When neutral Si_Pd (3-fold site) in ruthenium platinum palladium silicide (Ru3PtPd2Si3) (Pm) (36-site supercell, all Δμ = 0 relative to the elemental phases) is calculated with DFT-PBEsol (remark: doubtful: the cell, or its vacuum, may be too small for this result), the energy of formation is -0.2 eV.
When a neutral Hf-on-Te antisite in HfTe (P-6m2) (36-atom cell, Te-rich) is calculated with PET-MAD-S 1.6 (machine-learned potential), the energy of formation is 5.3 eV.